Calculated properties

Task: estimate the r²SCAN+U result for MnFe(BO3)2 (#2).
Answer: electron density of states mass 1.0 m_e, effective density of conduction states at 300 K 2.5e+19 per cm³, distance to the next conduction band of its spin 1.12 eV, distance to the conduction bottom of the other spin 2.63 eV, hole mass 1.2 m_e and hole density of states mass 0.92 m_e